Simulation summary

We ran r2SCAN on MgPbSn4Se6 (#12) and found that its average nearest-neighbor distance at the 6-coordinate Mg site is 2.812 Å.